{"compound": "Pt2VNb", "space_group": "P4/mmm", "method": "PBEsol", "volume of the unit cell [Å³]": 59.32, "number of atoms in the cell": 4}
{"compound": "Hg6S5Se", "space_group": "P3m1", "method": "Stillinger-Weber (force field)", "volume of the unit cell [Å³]": 307.1, "number of atoms in the cell": 12, "volume per atom [Å³]": 25.59}
{"compound": "Al3W", "space_group": "P4/mmm", "method": "r²SCAN", "cell volume (Z = 1) [Å³]": 62.11, "volume per atom [Å³]": 15.53}
{"compound": "PbZn4S4Te", "space_group": "R3m", "method": "MACE-MPA-0 (machine-learned potential)", "unit cell volume (hexagonal axes, 30 atoms) [Å³]": 738.6}
{"compound": "Al2Hg2MgBa", "space_group": "P-3m1", "method": "BEEF-vdW", "unit cell volume [Å³]": 155.8, "number of formula units Z": 1, "volume per atom [Å³]": 25.97}
{"compound": "NbNa2CsO4", "space_group": "I-42m", "method": "PET-MAD-S 1.6 (machine-learned potential)", "unit cell volume [Å³]": 284.6, "number of formula units Z": 2, "volume per atom [Å³]": 17.79}
{"compound": "ordered In0.75Al0.25N", "space_group": "Cm", "method": "MACE-MPA-0 (machine-learned potential)", "unit cell volume (16 atoms) [Å³]": 233.6, "volume per atom [Å³]": 14.60}
{"compound": "PbSi3Ge4", "space_group": "R3m", "method": "PET-MAD-S 1.6 (machine-learned potential)", "unit-cell volume (hexagonal axes) [Å³]": 570.2, "number of atoms in the cell": 24}
{"compound": "GaPt2Zr", "space_group": "P63/mmc", "method": "mBEEF", "unit cell volume [Å³]": 133.9, "number of formula units Z": 2}
{"compound": "AuPO4", "space_group": "C2/c", "method": "PBEsol", "cell volume [Å³]": 346.6, "number of atoms in the cell": 24, "volume per atom [Å³]": 14.44}
{"compound": "InScYN3", "space_group": "Cmmm", "method": "PBE", "cell volume V [Å³]": 316.8, "number of formula units Z": 4}
{"compound": "Y8RuIn2", "space_group": "C2/m", "method": "r²SCAN", "cell volume V (Z = 2) [Å³]": 619.3, "volume per atom [Å³]": 28.15}
{"compound": "Heusler TiRu2Sn", "space_group": "Fm-3m", "method": "LDA", "volume of the unit cell (Z = 4) [Å³]": 235.5}
{"compound": "Al4GaP5", "space_group": "R3m", "method": "PBEsol", "unit-cell volume (hexagonal axes) [Å³]": 611.9, "number of formula units Z": 3, "volume per atom [Å³]": 20.40}
{"compound": "Co3V2O8", "space_group": "Cmce", "method": "r²SCAN", "unit-cell volume (52 atoms) [Å³]": 563.7}
{"compound": "HgCuAgGeTe4", "space_group": "I-4", "method": "vdW-DF3-opt1", "volume of the conventional unit cell [Å³]": 482.5, "number of atoms in the cell": 16}
{"compound": "AuLa", "space_group": "Pnma", "method": "r²SCAN", "unit cell volume [Å³]": 220.4, "number of formula units Z": 4, "volume per atom [Å³]": 27.54}
{"compound": "HfMnO3", "space_group": "Ibca", "method": "r2SCAN+U", "unit cell volume (80 atoms) [Å³]": 993.6}
{"compound": "CuCaAs", "space_group": "P4/nmm", "method": "r²SCAN", "volume of the unit cell (Z = 2) [Å³]": 116.3}
{"compound": "Bi4Pt4Zr2Hf", "space_group": "I-42m", "method": "PBEsol", "cell volume (22 atoms) [Å³]": 530.3}
{"compound": "Zn3SSe2", "space_group": "P3m1", "method": "SCAN", "conventional cell volume [Å³]": 128.8, "number of formula units Z": 1, "volume per atom [Å³]": 21.46}
{"compound": "Ru7Sr4Sb8", "space_group": "C2/m", "method": "SCAN", "volume of the conventional unit cell [Å³]": 1751, "number of atoms in the cell": 76, "volume per atom [Å³]": 23.04}
{"compound": "WOF3", "space_group": "P212121", "method": "r2SCAN+U", "cell volume [Å³]": 261.6, "number of atoms in the cell": 20}
{"compound": "BiAgRb2Cl6", "space_group": "P4/mmm", "method": "PBE", "cell volume [Å³]": 335.0, "number of formula units Z": 1, "volume per atom [Å³]": 33.50}
{"compound": "Pd5CoGe3", "space_group": "Amm2", "method": "PBEsol", "volume of the unit cell [Å³]": 256.8, "number of formula units Z": 2}
{"compound": "ordered PbS0.5Se0.5", "space_group": "R-3m", "method": "optB88-vdW", "conventional cell volume (hexagonal axes, 12 atoms) [Å³]": 345.6}
{"compound": "Pd5IrLa6", "space_group": "Immm", "method": "r²SCAN", "unit cell volume [Å³]": 584.6, "number of atoms in the cell": 24, "volume per atom [Å³]": 24.36}
{"compound": "Al4InBP6", "space_group": "P3m1", "method": "r²SCAN", "conventional cell volume (Z = 1) [Å³]": 239.4, "volume per atom [Å³]": 19.95}
{"compound": "NaMgMnH6", "space_group": "F-43m", "method": "r²SCAN", "volume of the conventional unit cell [Å³]": 310.0, "number of formula units Z": 4}
{"compound": "MnCrGeO6", "space_group": "P42nm", "method": "r2SCAN+U", "unit cell volume (18 atoms) [Å³]": 168.1}
{"compound": "Zn2Rh4CdGe", "space_group": "P4/mmm", "method": "PET-OMat-S (machine-learned potential)", "conventional cell volume [Å³]": 116.9, "number of formula units Z": 1}
{"compound": "Ru2Mo", "space_group": "Cmcm", "method": "HISS+SOC", "conventional cell volume [Å³]": 165.3, "number of atoms in the cell": 12}